compound  space group  method  remark  net moment [μB per formula unit]
ordered inverse spinel Zn2TiO4  -  r2SCAN meta-GGA  -  0.00
KCaCo2Cl8  P-1  r2SCAN+U+rVV10  -  7.00
Ce2Os2Si2C  C2/m  r2SCAN meta-GGA  -  2.07
CaThCoH5  I4mm  r2SCAN meta-GGA  -  0.00
AuIn3Te5  P1  r2SCAN+rVV10  -  0.00
MgCuP  Pnma  r2SCAN meta-GGA  -  0.00
monoclinic NiWO4  -  r2SCAN meta-GGA  not the ground state  2.00
Cu4Te2SeS  I-42m  r2SCAN+rVV10  -  0.00
K2GaAlS4  I-4  r2SCAN meta-GGA  -  0.00
LuYAl2O6  Pmn21  HSE06 hybrid DFT  -  0.00
MgB2O4  Pbcn  r2SCAN+rVV10  -  0.00
Li5B3C11F2  P3  HSE06 hybrid DFT  -  0.00
KClF  I4/mmm  HSE06 hybrid DFT  -  0.00
Ca2Ga2O5  Ima2  r2SCAN meta-GGA  -  0.00
CaLa4O6  C2/m  r2SCAN meta-GGA  -  0.00
LaMnRhP2  I-4m2  r2SCAN meta-GGA  -  0.00
orthorhombic LuFeO3  Pnma  GGA-PBEsol  other calculations of this phase find no net moment  2.67
Rb2Si4O9  P-62m  r2SCAN+rVV10  -  0.00
paratellurite (TeO2)  -  r2SCAN+U+rVV10  -  0.00
RbMnCrF6  P312  r2SCAN+U  -  8.00
PtPdVSi  Pmc21  LAK  another spin order may be lower  2.35
B2 CoFe  Pm-3m  GGA-PBE  -  4.54
Sm6Zn2CuAl3  Cmmm  DFT-LDA  another spin order may be lower  35.44
Sc2MnFeIr2Al2  P-4m2  r2SCAN+rVV10  another spin order may be lower  5.98
K2ZnH4  Fddd  r2SCAN+rVV10  -  0.00
MnAu  Pm-3m  vdW-DF  -  0.00
Ba6Mn2N6O  R-3  MS-PBEl  another spin order may be lower  2.00
Hf3Zr3Al4  Cmmm  r2SCAN meta-GGA  -  0.00
Zr5Sn3P  P63/mcm  r2SCAN meta-GGA  -  0.00
U2SbN2  P-3m1  OFR2  another spin order may be lower  3.00
Cd4SnBi7  P2  r2SCAN meta-GGA  -  0.00
MnFe2O4  R-3  r2SCAN meta-GGA  -  0.00